Simulation summary

LiTlGeF6 in P312
functional: LC-ωPBE
softest optical mode frequency at q = 0 (negative if unstable): 44.57 cm^-1

Sc4In3Al in P4/mmm
functional: vdW-DF-cx
remark: the magnetic order is undecided
net spin moment: 0.0 Bohr magnetons per atom